Crystal; Symmetry; Method; Result
BaN₆ (barium diazide); Fddd, no. 70; HSE06 hybrid DFT; unit cell volume (56 atoms) 985.9 Å³
B2 HfRu; Pm-3m; PW91; volume of the unit cell (Z = 1) 34.19 Å³